DFT results

## In5Co2Mg4 (P2/m)
r2SCAN meta-GGA results
relative change in magnetic moment per unit volumetric strain, (dM/M)/(dV/V): 0.77
bulk modulus B: 54.5 GPa

## Ra4SrO5 (I4/m), on the lattice of Ba4SrO5
DFT (PBEsol) results
static relative permittivity: 48.5

## Al5Cu (P-3m1)
r2SCAN meta-GGA results
average volume per atom: 15.1 Å³/atom

## C6H11NO2 (P2_1/c)
r²SCAN+rVV10 results
average C Bader charge: 0.40 e
average H Bader charge: 0.13 e
average O Bader charge: -1.24 e
average N Bader charge: -1.32 e